We ran DFT-PBE on SnMg<sub>2</sub>SiO<sub>6</sub> (R3, rhombohedral) and found that its conventional cell volume (hexagonal axes, 30 atoms) is 309.2 Å³ and its volume per atom is 10.31 Å³.
We ran hybrid DFT (HSE06) on In<sub>6</sub>Cu<sub>2</sub>YLa (Amm2, orthorhombic) and found that its conventional cell volume is 468.2 Å³ and its number of atoms in the cell is 20.
We ran DFT-PBEsol on HgTa<sub>8</sub> (I4/mmm, tetragonal) and found that its conventional cell volume is 321.4 Å³ and its number of atoms in the cell is 18.
We ran DFT-PBEsol on CoNb<sub>7</sub> (Im-3m, cubic) and found that its conventional cell volume is 264.5 Å³ and its number of atoms in the cell is 16.
When HgAgF<sub>8</sub> (C2/m, monoclinic) is calculated with DFT-PBE, the conventional cell volume is 344.0 Å³ and the number of atoms in the cell is 20.
When Ti5SiN8 (F-43m) is calculated with DFT (r2SCAN), the conventional cell volume is 582.9 Å³ and the number of formula units Z is 4.
When BeMn<sub>3</sub>Nb<sub>2</sub> (R-3m, rhombohedral) is calculated with DFT-PBEsol, the conventional cell volume (hexagonal axes) is 221.4 Å³ and the number of atoms in the cell is 18.
We ran r²SCAN+rVV10 on NaCl-type mercury polonide and found that its conventional cell volume is 238.5 Å³ and its number of atoms in the cell is 8.
We ran r²SCAN+rVV10 on Cu<sub>2</sub>La<sub>2</sub>I (P6<sub>3</sub>/mmc, hexagonal) and found that its conventional cell volume (10 atoms) is 271.3 Å³ and its volume per atom is 27.13 Å³.
We ran r²SCAN+SOC on Cu<sub>2</sub>IrMg<sub>4</sub> (R-3m, rhombohedral) and found that its conventional cell volume (hexagonal axes) is 353.1 Å³, its number of formula units Z is 3 and its volume per atom is 16.81 Å³.
When Pt<sub>5</sub>CrAs (P4/mmm, tetragonal) is calculated with OFR2, the conventional cell volume is 109.0 Å³ and the number of formula units Z is 1.
We ran PET-OMat-S+D3(BJ) (machine-learned potential) on ordered InP<sub>0.5</sub>As<sub>0.5</sub> (R3m, rhombohedral) and found that its conventional cell volume (hexagonal axes, 24 atoms) is 649.0 Å³.
We ran DFT-PBEsol on SrPdCd (P-6m2) and found that its conventional cell volume (Z = 1) is 76.39 Å³.
We ran mBEEF on Pd<sub>5</sub>ScP (P4/mmm, tetragonal) and found that its conventional cell volume (7 atoms) is 106.1 Å³.
We ran DFT (r2SCAN) on lutetium oxyfluoride (LuOF) (F-43m, cubic) and found that its conventional cell volume (Z = 4) is 147.5 Å³.
When gadolinium gallium garnet (Gd<sub>3</sub>Ga<sub>5</sub>O<sub>12</sub>) is calculated with DFT (r2SCAN), the conventional cell volume (Z = 8) is 1896 Å³.
When MoBr<sub>2</sub>Cl<sub>2</sub> (C2/m, monoclinic) is calculated with r²SCAN+rVV10, the conventional cell volume (Z = 4) is 501.9 Å³.
When TiAg2Al (Fm-3m) is calculated with hybrid DFT (HSE06), the conventional cell volume (Z = 4) is 263.9 Å³.
We ran PET-MAD-S 1.6 (machine-learned potential) on magnesium sulfide (MgS) (P6<sub>3</sub>mc, hexagonal) and found that its conventional cell volume is 181.7 Å³, its number of formula units Z is 4 and its volume per atom is 22.71 Å³.
We ran r²SCAN+rVV10 on SnTiAg<sub>2</sub>O<sub>6</sub> (P2/m, monoclinic) and found that its conventional cell volume is 986.4 Å³ and its number of atoms in the cell is 80.
When SnGaYMg (Pmmm, orthorhombic) is calculated with DFT (LDA), the conventional cell volume is 84.97 Å³, the number of atoms in the cell is 4 and the volume per atom is 21.24 Å³.
When BaSrCa₂Cu₂N₂ (Amm2, #38) is calculated with vdW-DF3-opt1, the conventional cell volume (16 atoms) is 345.2 Å³ and the volume per atom is 21.57 Å³.
We ran DFT-PBEsol on Al₂BiSbO₈ (Immm, #71) and found that its conventional cell volume is 257.9 Å³, its number of atoms in the cell is 24 and its volume per atom is 10.75 Å³.
We ran PET-OMat-S (machine-learned potential) on Hg<sub>4</sub>CdSSe<sub>4</sub> (I-4m2, tetragonal) and found that its conventional cell volume is 597.1 Å³, its number of atoms in the cell is 20 and its volume per atom is 29.85 Å³.